Computed values

ZrTi2Ni3PdAs4 (Pm, monoclinic)
functional: DFT-r2SCAN
ΔEf: -0.78 eV atom⁻¹

ScAlTeO6 (P-31c, trigonal), F(O)
functional: r²SCAN with HSE06 band edges
remark: further charges may be stable
zero-phonon line for hole capture in charge state -1: 3.51 eV
Franck-Condon shift dFC for capture of a hole by a center of charge -1: 1.19 eV
avg. phonon energy (h⁺ capture at q = -1): 69 meV
lower bound on the Huang–Rhys factor S for hole capture in charge state -1: 17.2
classical activation energy for non-radiative capture of a hole by the defect with charge -1: 1.13 eV
vertical emission energy for radiative hole capture by the -1 state: 2.32 eV

Nb2Co6B (Fm-3m, cubic)
functional: DFT-r2SCAN
C11: 356 GPa
C12: 155 GPa
C44: 110 GPa

CoNiIr (Imm2, orthorhombic)
functional: DFT-r2SCAN
ratio of absorption cross-section to particle volume for a small sphere suspended in water at wavelengths of 400 to 700 nm: 10 μm²/μm³
ratio of absorption cross-section to particle volume for a small sphere suspended in water at wavelengths of 700 to 1350 nm: 2.9 μm²/μm³

BaOsO5 (Imm2, orthorhombic)
functional: DFT-r2SCAN
electric field gradient Vzz at Ba: 13.4 ×10²¹ V/m²
EFG asymmetry (Ba): 0.51
magnitude of CQ(Ba): 76.7 MHz
max. NQR freq. (Ba): 40.0 MHz

Mg2CdZnSe4 (I-42m)
functional: DFT-r2SCAN
remark: without LO-TO splitting
maximum zone-center phonon frequency (no LO-TO splitting): 292 1/cm

PdSO3 (P2_1/m, monoclinic)
functional: r²SCAN+rVV10 shifted to the HSE06 gap
long-wavelength refractive index: 2.15
ε∞: 4.63
index of refraction n for 589 nm light: 2.32
zero-frequency electronic birefringence Δn(0): 0.657
birefringence value (Δn) at λ = 589 nm: 0.908
threshold energy for direct absorption of 1 per micrometer: 2.70 eV

Rb2ThBr4Cl2 (C2/m, monoclinic)
functional: r²SCAN+rVV10
magnitude of CQ(Th): 1104 MHz
max. NQR freq. (Th): 323 MHz
electric field gradient Vzz at Br: -2.65 ×10²¹ V/m²
EFG asymmetry (Br): 0.92
magnitude of CQ(Br): 19.8 MHz
max. NQR freq. (Br): 11.2 MHz